First-principles data

## AlP2O5N in No. 22
r2SCAN results
magnetic moment per formula unit: 0.00 μB

## CoSc9Al2Ta3Nb9O48 in No. 1
r2SCAN results
remark: the magnetic order is undecided
total magnetic moment: 4.00 μB/formula unit

## cubic indium germanate
r2SCAN results
magnetic moment per formula unit: 0.00 μB

## triiron boride in No. 62
EV93 results
net moment: 6.03 μB/formula unit